When SrCuBr4 in I4/mcm is calculated with r²SCAN, the formation energy is -1.49 eV/atom. We ran r²SCAN on TaVSi in P-62m and found that its formation energy is -0.62 eV/atom.